r²SCAN predicts that ZnCdS2 (space group P3m1) has a unit cell volume of 89.61 Å³ and a number of formula units Z of 1.

r²SCAN predicts that WN (space group Cm) has a unit cell volume (8 atoms) of 87.10 Å³.